{"formula": "tetragonal Ca4SnS5", "sg": "I4/mmm, no. 139", "xc": "r2SCAN+rVV10", "conventional cell volume (20 atoms) [Å³]": 463.2, "volume per atom [Å³]": 23.16}
{"formula": "Gd3CCl3", "sg": "I4132", "xc": "DFT-r2SCAN", "volume of the unit cell [Å³]": 1257, "number of atoms in the cell": 56, "volume per atom [Å³]": 22.44}
{"formula": "RbBiOsO6", "sg": "P312", "xc": "DFT-r2SCAN", "conventional cell volume [Å³]": 165.1, "number of atoms in the cell": 9}
{"formula": "monoclinic Ca2BiF", "sg": "P21/c, no. 14", "xc": "DFT-r2SCAN", "cell volume V (Z = 4) [Å³]": 421.3}
{"formula": "orthorhombic AgTlVO4", "sg": "Pnma, no. 62", "xc": "PBE+U", "unit-cell volume [Å³]": 478.2, "number of formula units Z": 4}
{"formula": "rhombohedral Rh3Cu3In2", "sg": "R-3m, no. 166", "xc": "DFT-PBE", "volume of the conventional unit cell (hexagonal axes) [Å³]": 363.6, "number of formula units Z": 3, "volume per atom [Å³]": 15.15}
{"formula": "cubic ordered Ba0.25Sr0.75O", "sg": "Pm-3m, no. 221", "xc": "DFT-r2SCAN", "unit-cell volume (8 atoms) [Å³]": 146.5}
{"formula": "monoclinic Ca3In2N4", "sg": "C2/c, no. 15", "xc": "DFT-r2SCAN", "cell volume V (36 atoms) [Å³]": 564.5, "volume per atom [Å³]": 15.68}
{"formula": "hexagonal Nb5N6", "sg": "P63/mcm, no. 193", "xc": "DFT-PBEsol", "unit-cell volume [Å³]": 239.8, "number of formula units Z": 2}
{"formula": "LiAgF2", "sg": "R-3m", "xc": "DFT (LDA)", "cell volume V (hexagonal axes, 12 atoms) [Å³]": 123.9}
{"formula": "trigonal ZnGe2HfO5", "sg": "P3m1, no. 156", "xc": "rVV10", "volume of the conventional unit cell (Z = 1) [Å³]": 137.0}
{"formula": "ScIn2N3", "sg": "P3m1", "xc": "DFT-HSE06", "volume of the unit cell (Z = 1) [Å³]": 90.75}
{"formula": "NaLiZnO2", "sg": "P3m1", "xc": "DFT-r2SCAN", "unit cell volume [Å³]": 53.53, "number of atoms in the cell": 5, "volume per atom [Å³]": 10.71}
{"formula": "bcc Fe", "xc": "DFT-PBE", "unit cell volume [Å³]": 22.66, "number of atoms in the cell": 2}
{"formula": "MoSi2P4", "sg": "R3m", "xc": "DFT-r2SCAN", "unit-cell volume (hexagonal axes, Z = 3) [Å³]": 401.3}
{"formula": "rhombohedral MgHg3S4", "sg": "R3m, no. 160", "xc": "DFT-HSE06", "volume of the conventional unit cell (hexagonal axes) [Å³]": 604.7, "number of formula units Z": 3}
{"formula": "cubic Ca4Al6WO16", "sg": "I-43m, no. 217", "xc": "r2SCAN+D3", "remark": "D3 may have made this false", "cell volume V [Å³]": 812.7, "number of formula units Z": 2}
{"formula": "tetragonal CaLa2SnN", "sg": "P4/mmm, no. 123", "xc": "r2SCAN+rVV10", "volume of the unit cell [Å³]": 126.9, "number of atoms in the cell": 5}
{"formula": "Zr2CuSi4", "sg": "Cmcm", "xc": "DFT-r2SCAN", "volume of the unit cell [Å³]": 448.0, "number of atoms in the cell": 28}
{"formula": "TeSe", "sg": "P3221", "xc": "HSE06+D3", "unit cell volume [Å³]": 167.6, "number of formula units Z": 3, "volume per atom [Å³]": 27.94}
{"formula": "triclinic Li2AlInSeS3", "sg": "P1, no. 1", "xc": "DFT-PBEsol", "unit-cell volume [Å³]": 173.9, "number of formula units Z": 1}
{"formula": "CaMn3Si7", "sg": "R-3c", "xc": "DFT-PBE", "cell volume (hexagonal axes) [Å³]": 967.6, "number of atoms in the cell": 66, "volume per atom [Å³]": 14.66}
{"formula": "orthorhombic TiV2O7", "sg": "Pna21, no. 33", "xc": "r2SCAN+U", "conventional cell volume (40 atoms) [Å³]": 618.8}
{"formula": "Hf3GeO8", "sg": "P4/mmm", "xc": "DFT-PBE", "cell volume (Z = 1) [Å³]": 127.2}
{"formula": "MgMn2SnO6", "sg": "R3", "xc": "DFT-r2SCAN", "unit cell volume (hexagonal axes) [Å³]": 321.9, "number of formula units Z": 3, "volume per atom [Å³]": 10.73}
{"formula": "triclinic MnCrO3", "sg": "P-1, no. 2", "xc": "r2SCAN+U", "unit cell volume [Å³]": 100.2, "number of atoms in the cell": 10}
{"formula": "tetragonal MgBePo2", "sg": "P-4m2, no. 115", "xc": "DFT-PBEsol", "cell volume [Å³]": 120.8, "number of atoms in the cell": 4, "volume per atom [Å³]": 30.19}
{"formula": "tetragonal YZrBi", "sg": "I4/mmm, no. 139", "xc": "DFT-r2SCAN", "conventional cell volume [Å³]": 318.8, "number of atoms in the cell": 12}
{"formula": "ZrV2CuN", "sg": "P4/mmm", "xc": "DFT-r2SCAN", "cell volume [Å³]": 67.10, "number of atoms in the cell": 5}
{"formula": "tetragonal CsBaSb", "sg": "P4/nmm, no. 129", "xc": "DFT-r2SCAN", "conventional cell volume (Z = 2) [Å³]": 327.5}
{"formula": "monoclinic AlGa3P3As", "sg": "Cm, no. 8", "xc": "PET-OMat-S (machine-learned potential)", "unit cell volume (16 atoms) [Å³]": 344.5}
{"formula": "hexagonal Ni6BSi2", "sg": "P-62m, no. 189", "xc": "DFT-PBEsol", "volume of the unit cell [Å³]": 89.72, "number of atoms in the cell": 9, "volume per atom [Å³]": 9.969}